First-principles data

- double perovskite barium indium niobate, oxygen vacancy: DD-RSH-CAM transition level above valence band (+2/+1) 3.80 eV, transition level below conduction band (+2/+1) 2.48 eV, transition level above valence band (+1/0) 3.82 eV, transition level below conduction band (+1/0) 2.46 eV, transition level above valence band (0/-1) 4.92 eV, transition level below conduction band (0/-1) 1.36 eV
- PtSi3P2 (P1, No. 1), hydrogen interstitial: r2SCAN with HSE06 band edges (remark: further charges may be stable) transition level above valence band (+1/-1) 0.94 eV, transition level below conduction band (+1/-1) 0.08 eV